formula & symmetry & theory & result \\
\hline
KLu$_{5}$S$_{8}$ & C2/m & DFT-HSE06 & calculated E$_{g}$^dir 3.08 eV; calculated band-gap energy (incl. SOC) 2.93 eV \\
InPF$_{6}$ & R$\bar{3}$ & DFT-HSE06 & calculated E$_{g}$^dir 5.94 eV; calculated band-gap energy (incl. SOC) 5.82 eV \\
Rb3Tl(SeO4)2 & P-3m1 & DFT-HSE06 & calculated E$_{g}$^dir 5.40 eV; calculated band-gap energy (incl. SOC) 4.68 eV; calculated minimum vertical band gap in the presence of SOC 5.24 eV \\
ordered In$_{0.5}$Al$_{0.5}$Cl$_{3}$ & C2 & DFT-HSE06 & calculated E$_{g}$^dir 5.30 eV; calculated band-gap energy (incl. SOC) 5.20 eV \\
chalcopyrite CuBSe$_{2}$ & - & DFT-HSE06 & calculated E$_{g}$^dir 2.39 eV; calculated band-gap energy (incl. SOC) 2.35 eV \\
CsCuHfSe$_{2}$S & Cmcm & DFT-HSE06 & calculated E$_{g}$^dir 1.35 eV; calculated band-gap energy (incl. SOC) 1.32 eV; calculated minimum vertical band gap in the presence of SOC 1.32 eV \\
Li$_{2}$Ca(CO$_{3}$)$_{2}$ & R$\bar{3}$ & r²SCAN+rVV10 & calculated E$_{g}$^dir 5.72 eV \\
Mn$_{2}$ZrSe$_{4}$ & P4$_{1}$22 & DFT-HSE06 & calculated E$_{g}$^dir 1.04 eV \\